CaGaGeH (P3m1, trigonal) by r²SCAN => cell volume V (4 atoms) 69.84 Å³
TiNbAl₆ (C2/m, monoclinic) by PET-OMat-S (machine-learned potential) => unit-cell volume 255.1 Å³, number of atoms in the cell 16
KBaHgAs (F-43m) by r²SCAN+D3(BJ) => unit-cell volume 503.6 Å³, number of formula units Z 4
Sc₅MgOs₄ (P4/m, tetragonal) by GGA-PBEsol => cell volume 169.6 Å³, number of formula units Z 1
Al (Pm-3n) by LDA => volume of the unit cell 128.1 Å³, number of atoms in the cell 8
NaLi2Sb (Fm-3m) by GGA-PBEsol => unit cell volume 310.2 Å³, number of formula units Z 4, volume per atom 19.39 Å³
Cs₃CuO₃ (C2/m, monoclinic) by r²SCAN => conventional cell volume 695.5 Å³, number of formula units Z 4
VW₂CN₂ (P6̄m2, hexagonal) by r²SCAN => conventional cell volume 58.46 Å³, number of formula units Z 1